SevenNet-l3i5 (machine-learned potential) gives trigonal Ga6P2AsSb3 (P3m1) an energy of formation of -0.22 eV/atom.
r2SCAN gives AgTiO(PO4) (C2/c) a bulk modulus of 122 GPa.
r2SCAN gives orthorhombic Ca5SiO12As2 (P212121) a volume of 13.8 Å³/atom.
r2SCAN predicts that orthorhombic Pt2PdZnO6(110) (Cmmm) (top layer a half layer of ZnPt, then 2 O, from the bulk band edges) has a surface electron affinity of 4.20 eV.
r2SCAN shifted to the HSE06 gap predicts that Na3O(NO2) (I4cm) has a calculated onset above band gap of 0.01 eV, an onset of direct absorption at 10 per μm of 2.44 eV, a direct absorption at 589 nm of 0.00 per μm and an efficiency of an ideal solar cell 0.5 μm thick by direct absorption of 12.5 %.
r2SCAN gives tetragonal Li2BaGeS4 (P-421m) a density of states within about 0.4 eV of the Fermi level of 0.311 states/eV per atom and an energy relative to the I-42m order of 419.4 meV/atom.
HSE06 gives ZnMn4Se8 (F-43m) a calculated gap of one spin of 1.86 eV.
r2SCAN+rVV10 with HSE06 band edges gives LaCuOSe (100) with a PtSe2 (0001) overlayer (remark: this method failed a lab check: a barrier's change between two metals on one substrate) an electron barrier of 2.09 eV and a hole barrier of 0.536 eV.